DFT (r2SCAN) gives ordered Mg₀.₂₅Cd₀.₇₅O (Pmmm) a phonon contribution to the entropy (T = 50 K) of 3.8 J/(mol K), a phonon contribution to the entropy (T = 100 K) of 14.4 J/(mol K), a phonon contribution to the entropy (T = 200 K) of 35.2 J/(mol K), a phonon contribution to the entropy (T = 298 K) of 51.4 J/(mol K), a phonon contribution to the entropy (T = 600 K) of 83.6 J/(mol K) and a phonon contribution to the entropy (T = 1000 K) of 108.4 J/(mol K). DFT (r2SCAN) predicts that Cs₂LiAsO₄ (Cmc2₁) has a phonon contribution to the entropy (T = 50 K) of 38.4 J/(mol K), a phonon contribution to the entropy (T = 100 K) of 91.2 J/(mol K), a phonon contribution to the entropy (T = 200 K) of 169.6 J/(mol K), a phonon contribution to the entropy (T = 298 K) of 228.8 J/(mol K), a phonon contribution to the entropy (T = 600 K) of 350.4 J/(mol K) and a phonon contribution to the entropy (T = 1000 K) of 448.0 J/(mol K). DFT (r2SCAN) gives TlCu2O2 (Imma) a phonon contribution to the entropy (T = 50 K) of 29.0 J/(mol K), a phonon contribution to the entropy (T = 100 K) of 64.5 J/(mol K), a phonon contribution to the entropy (T = 200 K) of 118.0 J/(mol K), a phonon contribution to the entropy (T = 298 K) of 157.5 J/(mol K), a phonon contribution to the entropy (T = 600 K) of 236.5 J/(mol K) and a phonon contribution to the entropy (T = 1000 K) of 298.5 J/(mol K). DFT (r2SCAN) gives BaN₂ (I4/mmm) a S_298.15 of 82.32 J/(mol K). DFT (r2SCAN) gives La₃Nb₂N₆ (I4/mmm) a phonon contribution to the entropy (T = 50 K) of 23 J/(mol K), a phonon contribution to the entropy (T = 100 K) of 79 J/(mol K), a phonon contribution to the entropy (T = 200 K) of 184 J/(mol K), a phonon contribution to the entropy (T = 298 K) of 266 J/(mol K), a phonon contribution to the entropy (T = 600 K) of 437 J/(mol K) and a phonon contribution to the entropy (T = 1000 K) of 571 J/(mol K). DFT (r2SCAN) gives MoRh₅ (P-62m) a distance to the convex hull of 16 meV atom⁻¹, a cohesion energy of 5.64 eV per atom, a N(EF) of 1.06 per eV per atom, a band-structure Sommerfeld coefficient γ_band of 14.94 mJ/(mol K²) and a mass density of 12.14 g cm⁻³. DFT (r2SCAN) predicts that MgZr4Cu (P4/mmm) has a distance to the convex hull of 12 meV atom⁻¹, a cohesion energy of 4.79 eV per atom, a N(EF) of 0.65 per eV per atom, a band-structure Sommerfeld coefficient γ_band of 9.12 mJ/(mol K²) and a mass density of 5.89 g cm⁻³. DFT (r2SCAN) gives Th2Os2Ge2C (C2/m) a distance to the convex hull of 0.0 meV atom⁻¹, a cohesion energy of 6.81 eV per atom, a N(EF) of 0.62 per eV per atom, a band-structure Sommerfeld coefficient γ_band of 10.29 mJ/(mol K²), a mass density of 12.55 g cm⁻³ and an E_form (SOC) of -0.598 eV per atom.